Calculated properties

bismutocolumbite (bismuth niobate)
functional: PET-OMat-S (machine-learned potential)
cell volume V (Z = 4): 351.4 Å³

PdSe2 (Pa-3)
functional: MACE-MPA-0 (machine-learned potential)
unit cell volume (12 atoms): 244.8 Å³
volume per atom: 20.40 Å³

TaSi4C5 (Imm2)
functional: GGA-PBEsol
volume of the unit cell (Z = 2): 220.2 Å³

Ce2O2S (P-3m1)
functional: MACE-MPA-0 (machine-learned potential)
conventional cell volume: 91.36 Å³
number of formula units Z: 1
volume per atom: 18.27 Å³

Ba2Mg3Zn (R-3m)
functional: HSE
volume of the unit cell (hexagonal axes): 582.4 Å³
number of formula units Z: 3

MnO6TaVZn (R3)
functional: r²SCAN
conventional cell volume (hexagonal axes): 324.3 Å³
number of formula units Z: 3

MoN5Ta2 (P-1)
functional: r²SCAN
volume of the conventional unit cell (48 atoms): 592.8 Å³

CsVN2 (Fd-3m)
functional: DFT-LDA
volume of the unit cell (32 atoms): 559.2 Å³